| Compound | Symmetry | Functional | Result |
|---|---|---|---|
| platinum diarsenide (PtAs₂) | Pa-3 | r²SCAN+rVV10 | unit cell volume (12 atoms) 214.9 Å³ |
| FeGaAl | I4mm | DFT-r2SCAN | cell volume 77.58 Å³; number of atoms in the cell 6 |
| AlB2-type YB2 | P6/mmm | DFT-r2SCAN | volume of the unit cell 36.45 Å³; number of formula units Z 1 |
| GaRh₃O₆ | R-3 | DFT-r2SCAN | unit cell volume (hexagonal axes, 60 atoms) 622.8 Å³; volume per atom 10.38 Å³ |
| ScMoO₄ | C2/m | DFT-r2SCAN | unit cell volume 275.0 Å³; number of formula units Z 4 |
| LiMn7IrGe3 | Imm2 | DFT-r2SCAN | unit cell volume (24 atoms) 336.0 Å³; volume per atom 14.00 Å³ |
| In₃SbSeS₂ | P3m1 | r²SCAN+rVV10 | conventional cell volume 400.0 Å³; number of formula units Z 2; volume per atom 28.57 Å³ |
| B₃N₂P | C2/m | DFT (LDA) | unit-cell volume 250.1 Å³; number of formula units Z 4; volume per atom 10.42 Å³ |
| YAuAgIn | Imm2 | SevenNet-l3i5 (machine-learned potential) | cell volume V (8 atoms) 171.0 Å³ |
| TaSTe | F-43m | CHGNet 0.3.0 (machine-learned potential) | volume of the unit cell 1266 Å³; number of formula units Z 16 |
| molybdenum (Mo) | - | DFT-PBE | cell volume 31.62 Å³; number of atoms in the cell 2; volume per atom 15.81 Å³ |
| Zr₆Sb₂N | C2/m | DFT-r2SCAN | unit cell volume (18 atoms) 366.8 Å³ |
| Ti₃Ge₂ | P4/mbm | DFT-PBEsol | volume of the conventional unit cell 156.3 Å³; number of atoms in the cell 10 |
| W₄SiGe₅ | Imm2 | DFT-r2SCAN | unit cell volume 408.5 Å³; number of formula units Z 2 |
| H4MgO2Cl2 | C2/m | DFT-PBE | cell volume V 244.1 Å³; number of atoms in the cell 18; volume per atom 13.56 Å³ |
| half-Heusler MnIrSn | - | DFT-r2SCAN | unit cell volume 231.1 Å³; number of formula units Z 4; volume per atom 19.26 Å³ |